Within OFR2, the cesium vanadium arsenide CsVAs2 (Fd-3m) is found to have an E_form of -0.3 eV atom⁻¹. Within r2SCAN meta-GGA, the Mg-In-Al compound Mg17InAl11 (Cm) is found to have an E_form of 0.0 eV atom⁻¹. Within r2SCAN meta-GGA, the Ca-Rh-Zn compound Ca3Rh2Zn4 (C2/m) is found to have an E_form of -0.4 eV atom⁻¹. Within r2SCAN+U, Ca2CrRuO6 (P21/c) is found to have an E_form of -2.5 eV atom⁻¹. Within TPSS, Cd2HgS2Te (Imm2) is found to have an E_form of -0.4 eV atom⁻¹. Within DFT-LDA, RbAgPo (P4/nmm) is found to have an E_form of -0.5 eV atom⁻¹. Within DFT-LDA, NaGaGeSe2S2 (C2) is found to have an E_form of -0.7 eV atom⁻¹. the cesium nickel uranium selenide CsNiUSe3 (Cmcm) was studied in r2SCAN+rVV10, where its E_form equals -1.3 eV atom⁻¹. C35H4 (P-1) was studied in r2SCAN+rVV10, where its E_form equals 0.0 eV atom⁻¹. the vanadium nickel selenide VNi3Se4 (P-43m) was studied in HSE06 hybrid DFT, where its E_form equals -0.5 eV atom⁻¹. Within LAK, the Zn-Pd-In compound ZnPd2In (Fm-3m) is found to have an E_form of -0.5 eV atom⁻¹. Sr2Si5N8 (Cc) was studied in r2SCAN meta-GGA, where its E_form equals -1.4 eV atom⁻¹. CeHfGe2O8 (I-4m2) was studied in r2SCAN meta-GGA, where its E_form equals -2.7 eV atom⁻¹. Mn5O4 (Cm) was studied in r2SCAN meta-GGA, where its E_form equals -1.5 eV atom⁻¹. AgIn6Sn (P4/mmm) was studied in GAM, where its E_form equals 0.0 eV atom⁻¹. Within r2SCAN meta-GGA, the hafnium tin carbide Hf4Sn2C3 (P-3m1) is found to have an E_form of -0.8 eV atom⁻¹. the magnesium niobium oxide Mg5Nb4O15 (P1) was studied in r2SCAN meta-GGA, where its E_form equals -2.9 eV atom⁻¹. Within r2SCAN meta-GGA, the nickel zinc boride Ni3ZnB2 (C2/m) is found to have an E_form of -0.3 eV atom⁻¹. K2(NO2)(NO3) (P1) was studied in r2SCAN meta-GGA, where its E_form equals -1.0 eV atom⁻¹. the hafnium tantalum tin sulfide HfTaSnS6 (P3m1) was studied in r2SCAN+D3(BJ), where its E_form equals -1.2 eV atom⁻¹. Within DFT (PBEsol), NiAu2Zn (P4/mmm) is found to have an E_form of -0.1 eV atom⁻¹. Within r2SCAN+U+rVV10, K2VBr2Cl4 (I4/m) is found to have an E_form of -1.6 eV atom⁻¹. Sr2Sc2(B2O5)(BO3)2 (P-1) was studied in r2SCAN meta-GGA, where its E_form equals -3.2 eV atom⁻¹. SbS2F6 (P21/c) was studied in r2SCAN+rVV10, where its E_form equals -1.9 eV atom⁻¹. the Mn-Co-Ru-Ga compound MnCoRuGa (F-43m) was studied in r2SCAN meta-GGA, where its E_form equals -0.3 eV atom⁻¹. Within r2SCAN meta-GGA, the Dy-Ni-In compound DyNiIn (P-62m) is found to have an E_form of -0.6 eV atom⁻¹. Within r2SCAN meta-GGA, the Sc-Rh-Pd-Ga compound Sc4RhPd2Ga (R-3m) is found to have an E_form of -0.9 eV atom⁻¹. Within DFT-LDA, Mg2GeSi (Amm2) is found to have an E_form of -0.1 eV atom⁻¹. Within r2SCAN meta-GGA, the La-Cu-Al compound LaCu8Al4 (I4/mmm) is found to have an E_form of -0.2 eV atom⁻¹. MgZnGa6 (P4/mmm) was studied in r2SCAN meta-GGA, where its E_form equals 0.0 eV atom⁻¹. Within r2SCAN meta-GGA, the Ag-In-Sn compound Ag4InSn (F-43m) is found to have an E_form of 0.1 eV atom⁻¹. the yttrium cobalt boride Y3Co13B2 (P6/mmm) was studied in r2SCAN meta-GGA, where its E_form equals -0.2 eV atom⁻¹.